Ba2HfMoO6 in I4/mmm / r²SCAN+U shifted to the HSE06 gap / calculated onset above band gap 2.07 eV / onset of direct absorption at 10 per μm 3.45 eV / direct absorption at 589 nm 0.11 per μm / efficiency of an ideal solar cell 0.5 μm thick by direct absorption 2.0 %
cyclohexasulfur (S) / rev-vdW-DF2 / hole mass (harmonic mean over directions) 2.113 m_e
LiMg2NpO6 in R3 / r²SCAN shifted to the HSE06 gap / refractive index at long wavelengths 2.05 / electronic permittivity 4.22 / refractive index at 589 nm 2.13 / birefringence at long wavelengths 0.028 / birefringence at 589 nm 0.035 / Abbe number 17
Pt$_3$Te$_8$ (platinum telluride) in R$\bar{3}$ / Eliashberg theory (on r²SCAN's linear response, with PBEsol's spin-orbit correction) / Sommerfeld coefficient γ in r2SCAN, with any correction for spin-orbit coupling 11.35 mJ/(mol K²) / superconducting temperature by anisotropic Eliashberg theory in r2SCAN, with any correction for spin-orbit coupling 1.1 K / electron-phonon coupling λ 0.52 / superconducting temperature by isotropic Eliashberg theory 0.8 K / London penetration depth without defects in r2SCAN, with any correction for spin-orbit coupling 156 nm / coherence length without defects in r2SCAN, with any correction for spin-orbit coupling 316 nm
AgPd$_2$Se$_3$ (silver palladium selenide) in P$\bar{3}$m1 / r²SCAN+rVV10 / volume 20.0 Å³ per atom
BiMg2ZrO6 in R3 / r²SCAN / effective density of valence states at 300 K 1.1e+21 per cm³ / distance to the next valence band of its spin 1.54 eV / distance to the valence top of the other spin 1.36 eV
Hf3TeBr7 in Cm / r²SCAN+rVV10 / electron mass within layers 1.9 m_e / electron density of states mass 4.2 m_e / effective density of conduction states at 300 K 2.1e+20 per cm³ / distance to the next conduction band of its spin 0.16 eV / hole mass 11 m_e / hole mass within layers 7.6 m_e
Heusler alloy Ru$_2$TiGe / r²SCAN / highest mode slope 2.1 cm-1/GPa / highest mode Gruneisen parameter 2.08 / least Gruneisen parameter of modes from 50 cm-1 1.88 / bulk modulus 248 GPa
MgCdGe$_2$P$_4$ in I$\bar{4}$ / r²SCAN (remark: without LO-TO splitting) / highest zone-center phonon 384 cm⁻¹
C$_4$H$_{18}$B$_{10}$N$_2$ in C2/c / r²SCAN+rVV10 / bulk over shear modulus 1.73 / longitudinal sound speed 4.56 km/s / transverse sound speed 2.61 km/s / mean sound speed 2.90 km/s / Debye temperature 423 K / minimum lattice thermal conductivity 1.3 W/(m K)
MnPo in P4/nmm / r²SCAN+rVV10 / largest atomic moment 4.27 μB / magnetisation 0.00 T / lead of parallel spins over the best other order -309 meV per magnetic atom
SrSnSeO$_6$ in P312, in the unit cell of SrSnTeO$_6$ / r²SCAN (remark: without LO-TO splitting) / highest zone-center phonon 651 cm⁻¹
NaTl$_2$PuF$_6$ (sodium thallium plutonium fluoride) in C2/m / r²SCAN / magnetisation 0.32 T
KAg2FeV2O8 in P-3 / r²SCAN+U / rms displacement at 298 K (K, c) 0.121 Å / rms displacement at 298 K (K, perpendicular to c) 0.174 Å / rms displacement at 298 K (Ag, c) 0.131 Å / rms displacement at 298 K (Ag, perpendicular to c) 0.113 Å / rms displacement at 298 K (Fe, c) 0.103 Å / rms displacement at 298 K (Fe, perpendicular to c) 0.077 Å
C$_{12}$H$_{12}$Ag$_2$N$_8$Zn in P$\bar{4}$2$_1$c / r²SCAN+rVV10 / rms displacement at 298 K (Ag, c) 0.135 Å / rms displacement at 298 K (Ag, perpendicular to c) 0.147 Å / rms displacement at 298 K (Zn, c) 0.133 Å / rms displacement at 298 K (Zn, perpendicular to c) 0.114 Å / rms displacement at 298 K (C, c) 0.148 Å / rms displacement at 298 K (C, perpendicular to c) 0.145 Å
Fm-3m NbN(100) on F-43m InAs(100) / r²SCAN+rVV10 with HSE06 band edges (remark: this method failed a lab check: a barrier's change between two metals on one substrate) / electron barrier -0.306 eV / hole barrier 0.597 eV